Computed values

tetragonal Ca2RhO4 (I4/mmm) / HSE / magnetic moment 1.00 μB/formula unit
Rb2Si2C8O5 (R3) / r2SCAN+rVV10 / magnetic moment 0.00 μB/formula unit
orthorhombic PbCu2Se2 (Pnma) / r2SCAN+rVV10 / magnetic moment 0.00 μB/formula unit
monoclinic Cs3Sb7 (P2_1) / r2SCAN+rVV10 / magnetic moment 0.00 μB/formula unit
orthorhombic RhCo3 (Cmmm) / GGA-PBEsol (remark: another spin order may be lower) / magnetic moment 5.79 μB/formula unit
SrBiO2Cl (Cmcm) / r²SCAN / magnetic moment 0.00 μB/formula unit
tetragonal MgHg2CdSe4 (I-42m) / r2SCAN+rVV10 / magnetic moment 0.00 μB/formula unit
rhombohedral MgCoO3 (R-3) / r²SCAN / magnetic moment 0.00 μB/formula unit
orthorhombic LiEuAs (Pnma) / r²SCAN / magnetic moment 7.00 μB/formula unit
tetragonal ZrTi2Si2 (I4/mmm) / r²SCAN / magnetic moment 0.00 μB/formula unit
orthorhombic Si2As2Te (Imm2) / r²SCAN / magnetic moment 0.00 μB/formula unit
TiCoSi (P-62m) / r²SCAN / magnetic moment 0.00 μB/formula unit
rhombohedral MnTa2F12 (R-3) / r2SCAN+U+rVV10 (remark: the magnetic order is undecided) / magnetic moment 5.00 μB/formula unit
cubic MgTaCo2 (Fm-3m) / SCAN (remark: other calculations of this phase find no net moment) / magnetic moment 1.06 μB/formula unit
triclinic Sc7MoB24O48 (P1) / r²SCAN (remark: the magnetic order is undecided) / magnetic moment 3.00 μB/formula unit
tetragonal GaNbWO6 (P4_2nm) / r²SCAN / magnetic moment 0.00 μB/formula unit
tetragonal GaThTe (P4/nmm) / r2SCAN+rVV10 / magnetic moment 0.00 μB/formula unit
cubic Ba3Mn2O5 (I2_13) / r2SCAN+U / magnetic moment 0.00 μB/formula unit
orthorhombic TiWB2 (Amm2) / r²SCAN / magnetic moment 0.00 μB/formula unit
HfGeTe3 (Pnma) / r2SCAN+rVV10 / magnetic moment 0.00 μB/formula unit
monoclinic LiVP2Se6 (C2) / r2SCAN+rVV10 (remark: the magnetic order is undecided) / magnetic moment 2.0 μB/formula unit
monoclinic LaCu2InO5 (P2_1/m) / r²SCAN / magnetic moment 0.00 μB/formula unit
cubic LiPt2Zn (Fm-3m) / r²SCAN / magnetic moment 0.00 μB/formula unit
hexagonal LiMgTa2O4F (P-6c2) / r²SCAN / magnetic moment 0.00 μB/formula unit